{"compound": "LiTaO3", "space_group": "R-3c", "method": "GGA-PBEsol", "cell volume V (hexagonal axes) [Å³]": 318.1, "number of formula units Z": 6}
{"compound": "Sn₃Zn₂S₅", "space_group": "I4/mmm", "method": "GGA-PBEsol", "unit cell volume [Å³]": 422.9, "number of atoms in the cell": 20}
{"compound": "BaGeAs₂O₈", "space_group": "C2/m", "method": "r²SCAN+D3(BJ)-ATM", "unit cell volume (24 atoms) [Å³]": 331.9}
{"compound": "Ta₃V₂Ge₃", "space_group": "P6₃/mcm", "method": "r2SCAN meta-GGA", "unit cell volume (Z = 2) [Å³]": 244.5}
{"compound": "NbRh₄Te", "space_group": "I4/mmm", "method": "r2SCAN meta-GGA", "unit cell volume [Å³]": 432.2, "number of atoms in the cell": 24}
{"compound": "AgAl₃", "space_group": "Cmmm", "method": "GGA-PBEsol", "cell volume V (Z = 2) [Å³]": 130.1}
{"compound": "Ta₂V₃", "space_group": "Fmmm", "method": "HSE06 hybrid DFT", "unit cell volume (Z = 4) [Å³]": 303.6, "volume per atom [Å³]": 15.18}
{"compound": "TiNi₅", "space_group": "C2/m", "method": "HSEsol", "cell volume V [Å³]": 128.7, "number of formula units Z": 2, "volume per atom [Å³]": 10.73}
{"compound": "BeHg₄S₅", "space_group": "I4̄", "method": "MS1", "unit cell volume [Å³]": 463.8, "number of atoms in the cell": 20}
{"compound": "Ho₃Ag₄Sb₄", "space_group": "P4̄3m", "method": "r2SCAN meta-GGA", "conventional cell volume [Å³]": 281.5, "number of atoms in the cell": 11}
{"compound": "Hg₂GeSe₄", "space_group": "I4̄", "method": "r²SCAN+rVV10", "volume of the unit cell (14 atoms) [Å³]": 369.7, "volume per atom [Å³]": 26.41}
{"compound": "Hf3Pt3Zn2", "space_group": "P63/mcm", "method": "r2SCAN meta-GGA", "unit-cell volume (Z = 2) [Å³]": 279.8}